rhombohedral Zn3RaCs2F12 [R-3m, rhombohedral] by r2SCAN meta-GGA -> spin polarisation of current -100 %